First-principles data

Task: estimate the r2SCAN result for NiCuBi (P4/nmm).
Answer: bulk modulus B0 93 GPa

Q: What does HSE06 give for C12H15NOS (P-1)?
A: The computed E_gap is 3.3 eV.

Q: What does r2SCAN give for La2Ru2Ga3 (P-1)?
A: The elastic stiffness C44 is 45.0 GPa, the elastic stiffness C55 is 67.5 GPa, the elastic stiffness C66 is 14.5 GPa, the elastic stiffness C14 is -0.3 GPa, the elastic stiffness C15 is 4.5 GPa and the elastic stiffness C16 is 8.1 GPa.

Q: What does PBEsol give for the HgZn2S2Te(1 0 0) surface (Imm2) (8.0-Å-thick slab)?
A: The VBM depth below vacuum is 5.5 eV.

Q: What does r2SCAN+rVV10 on a learned potential's paths give for migration of the Te interstitial in Nb2Te3 (C2/m) (path: the easiest)?
A: The barrier height for migration is 0.17 eV.

Q: What does r2SCAN give for La4PtCu3 (Pmm2)?
A: The unscreened plasma frequency is 3.41 eV, the root mean square (RMS) electron velocity on the Fermi surface is 3.66 ×10⁵ m/s, the figure of merit ρ0λ is 16.9 ×10⁻¹⁶ Ω m², the plasma frequency along the direction where it is lowest is 2.83 eV, the largest principal value of ωp is 3.89 eV and the resistivity–mean free path product along the best axis is 13.0 ×10⁻¹⁶ Ω m².

Task: estimate the r2SCAN0 result for LaCoGe3 (I4mm).
Answer: spin moment at the Co site 1.03 μB

Task: estimate the r2SCAN+rVV10 result for Rb2Na2CeS4 (C2/m).
Answer: E above hull 61 meV/atom, energy of cohesion 3.87 eV per atom and volumetric mass density 3.29 g/cm3